PET-OMat-S (machine-learned potential) gives orthorhombic intermetallic Mg₃Ir₂Cu (space group No. 65) a cell volume (12 atoms) of 182.3 Å³. DFT (PBEsol) gives monoclinic Hf₆C₅O (space group No. 12) a cell volume (Z = 2) of 291.4 Å³.